Within r2SCAN+U, MnPuF6 (Fm-3m) is found to have a volume of the unit cell (Z = 4) of 607.7 Å³. CaTb2S4 (I-42d, no. 122) was studied in DFT (r2SCAN), where its unit cell volume equals 591.1 Å³ and its number of formula units Z equals 4. Within DFT (r2SCAN), Li2Ga2SeTe3 (C2, no. 5) is found to have a cell volume V of 451.9 Å³ and a number of atoms in the cell of 16. Within DFT (r2SCAN), Hf3ZrBN3 (Pm-3m) is found to have a unit-cell volume (8 atoms) of 97.84 Å³. Within SevenNet-l3i5 (machine-learned potential), In2Ga2Sb3P (R3m, no. 160) is found to have a unit cell volume (hexagonal axes) of 732.6 Å³, a number of formula units Z of 3 and a volume per atom of 30.53 Å³. selenospinel CuRh2Se4 was studied in DFT (r2SCAN), where its unit cell volume equals 1095 Å³ and its number of atoms in the cell equals 56. full-Heusler Ni2HfSn (Fm-3m, no. 225) was studied in optB86b-vdW, where its unit cell volume (16 atoms) equals 242.2 Å³ and its volume per atom equals 15.14 Å³. Within DFT-PBE, RbAgTe (P4/nmm, no. 129) is found to have a cell volume of 203.0 Å³, a number of formula units Z of 2 and a volume per atom of 33.84 Å³. La2AlCd (P4/mmm, no. 123) was studied in r2SCAN+D4, where its unit-cell volume equals 114.6 Å³ and its number of formula units Z equals 1. Within r2SCAN+D4, t-sodium tetrathiophosphate is found to have a cell volume V (Z = 2) of 334.7 Å³ and a volume per atom of 20.92 Å³. Within MACE-MPA-0 (machine-learned potential), YInSe3 (Pnma, no. 62) is found to have a unit cell volume (20 atoms) of 518.6 Å³ and a volume per atom of 25.93 Å³. LuGeF7 (P21/c, no. 14) was studied in DFT (r2SCAN), where its unit cell volume (Z = 4) equals 456.5 Å³. Within DFT (r2SCAN), NaAlTi2GeO8 (Cm) is found to have a cell volume of 282.1 Å³, a number of formula units Z of 2 and a volume per atom of 10.85 Å³. Within DFT (r2SCAN), PtF4 (Fdd2) is found to have a unit-cell volume (40 atoms) of 509.7 Å³ and a volume per atom of 12.74 Å³. Within DFT-PBE, AuCuSn2 (P-3m1, no. 164) is found to have a volume of the unit cell (4 atoms) of 85.82 Å³. Na4K2I5Cl (C2/m, no. 12) was studied in DFT-PBEsol, where its unit cell volume equals 820.9 Å³, its number of atoms in the cell equals 24 and its volume per atom equals 34.20 Å³. FePd5 (P4/mmm, no. 123) was studied in SevenNet-l3i5 (machine-learned potential), where its unit cell volume equals 90.25 Å³ and its number of formula units Z equals 1. Within DFT (r2SCAN), Ni4FeS4 (I-42m, no. 121) is found to have a volume of the conventional unit cell of 269.3 Å³ and a number of atoms in the cell of 18. antifluorite dilithium selenide was studied in MS2, where its unit cell volume equals 210.1 Å³ and its number of atoms in the cell equals 12. Within DFT-PBEsol, vanadium monoboride (Pnma, no. 62) is found to have a volume of the unit cell of 71.14 Å³ and a number of atoms in the cell of 8. Within DFT (r2SCAN), Hf4C3N (Pm-3m, no. 221) is found to have a unit cell volume of 98.08 Å³ and a number of atoms in the cell of 8. Y2CuMnO6 (P21/c) was studied in DFT (r2SCAN), where its cell volume V (20 atoms) equals 217.6 Å³ and its volume per atom equals 10.88 Å³. HfNbGe2 (Imm2, no. 44) was studied in PET-OMat-S (machine-learned potential), where its unit-cell volume (8 atoms) equals 156.6 Å³. Within DFT (LDA), LiCoBr4 (I-4) is found to have a volume of the conventional unit cell (12 atoms) of 306.3 Å³. Within hybrid DFT (HSE06), Cs2CuTaS4 (Fddd, no. 70) is found to have a unit cell volume of 2058 Å³ and a number of formula units Z of 8. SrMg3 (P63/mmc, no. 194) was studied in PET-OMat-S (machine-learned potential), where its cell volume V (Z = 2) equals 237.3 Å³. InAl2P2Sb (I-4m2) was studied in rSCAN, where its conventional cell volume (Z = 2) equals 298.5 Å³ and its volume per atom equals 24.87 Å³. Within DFT (LDA), half-Heusler LiZnAs (F-43m) is found to have a conventional cell volume of 196.5 Å³ and a number of atoms in the cell of 12. Within PET-OMat-S (machine-learned potential), L10 NiPd is found to have a conventional cell volume of 26.34 Å³ and a number of atoms in the cell of 2. BaMnRhP2 (F222, no. 22) was studied in DFT-PBEsol, where its unit cell volume equals 370.4 Å³ and its number of formula units Z equals 4. Ga5P3Sb2 (R3m) was studied in DFT-PBEsol, where its volume of the conventional unit cell (hexagonal axes) equals 700.6 Å³ and its number of formula units Z equals 3. Rh3Ga7 (Im-3m, no. 229) was studied in DFT (r2SCAN), where its cell volume V equals 661.6 Å³ and its number of atoms in the cell equals 40.